Computed values

r2SCAN+rVV10 gives Cs5Nb2S4Cl9 (space group Immm) a phonon free energy F_ph(50 K) of 29 meV per atom, a phonon free energy F_ph(100 K) of 23 meV per atom, a phonon free energy F_ph(200 K) of 0.0 meV per atom, a phonon free energy F_ph(298 K) of -35 meV per atom, a phonon free energy F_ph(600 K) of -183 meV per atom and a phonon free energy F_ph(1000 K) of -440 meV per atom.

r2SCAN predicts that KPuO5As (space group No. 15) has a distance to the convex hull of 10 meV per atom, a cohesive energy of the solid of 5.02 eV atom⁻¹, a density of 5.60 g/cc and a heat of formation with spin-orbit effects included of -2.391 eV atom⁻¹.

r2SCAN+rVV10 gives CaSr3Sb2S (space group No. 71) a G-modulus of 24.8 GPa, a Young's modulus (Y) of 61.5 GPa, a Poisson coefficient of 0.24, a density of 3.98 g/cc, a bulk modulus under hydrostatic loading of 39.6 GPa and a Ranganathan–Ostoja-Starzewski anisotropy index of 1.0.

r2SCAN+rVV10 gives glassy Al2O3–HfO2–SrO–Y2O3 (26.7 mol% Al2O3, 34.2 mol% HfO2, 28.8 mol% SrO, 10.3 mol% Y2O3) (remark: a learned potential made the glass) an average Z*(Al) of 2.71 e, an average Z*(Hf) of 4.45 e, an average Z*(O) of -2.14 e, an average Z*(Sr) of 2.52 e and an average Z*(Y) of 3.65 e.